DFT results

Task: estimate the DFT (r2SCAN) result for hexagonal KAu5 [P6/mmm, hexagonal].
Answer: highest phonon energy ħω_max 23 meV